Calculated properties

[r²SCAN+rVV10 with the gap of HSE06, with independent particles] Ra2Mn2Bi2O (space group P6_3/mmc): optical constant k of the film at 365 nm = 1.79, n_film(365 nm) = 2.61